Co3NiCu3Zn (P-6m2) by r²SCAN (remark: another spin order may be lower) -> net magnetic moment 5.65 μB/formula unit